Calculated properties

crystal; space group; functional; result; measured
SrPd4Al8; I4/mmm, tetragonal; r2SCAN meta-GGA; "bare intraband plasma frequency ħω_p 4.50 eV; minimum unscreened plasma energy over polarizations 3.91 eV; lowest bulk plasmon energy 15.09 eV; localised surface plasmon Q factor (−ε1/ε2) for 633 nm light 0.07; solar absorptance αs (opaque) 39 %; visible light transmittance of a 10 nm film 26 %"; -
Fe3Pt2Ni2; P-1, triclinic; r2SCAN meta-GGA; volume per atom 12.7 Å³/atom; -
TiNi9Ga2; P4/mmm, tetragonal; r2SCAN meta-GGA; "reflectance (λ = 450 nm) 61 %; reflectance (λ = 550 nm) 64 %; reflectance (λ = 633 nm) 70 %; reflectance (λ = 650 nm) 71 %"; -
Co; R-3m; EAM (force field); "polycrystalline shear modulus in the Voigt-Reuss-Hill approximation 64.60 GPa; E_Hill 173.6 GPa; elastic modulus C11 267.5 GPa; elastic modulus C12 154.8 GPa; elastic modulus C13 119.4 GPa; elastic modulus C33 344.2 GPa"; "Co (P63/mmc): shear modulus = 75 GPa; Co (hcp, P63/mmc): Young's modulus = 211 GPa"